Calculated properties

We ran DFT (r2SCAN) on monoclinic Sc6S5 (space group C2/m, no. 12) and found that its phonon energy at 50% accumulation of the 77 K electrical resistivity is 19 meV.

When TcSi (space group P213) is calculated with DFT (r2SCAN), the phonon energy at 50% accumulation of the 77 K electrical resistivity is 17 meV.

When hexagonal Y3PdPt2In3 (space group P-62m, no. 189) is calculated with DFT (r2SCAN), the phonon energy at 50% accumulation of the 77 K electrical resistivity is 11 meV.

We ran DFT (r2SCAN) on fcc Li and found that its phonon energy at 50% accumulation of the 77 K electrical resistivity is 18 meV.

We ran DFT (r2SCAN) on tetragonal ScSi2 (space group I4_1/amd, no. 141) and found that its phonon energy at 50% accumulation of the 77 K electrical resistivity is 23 meV.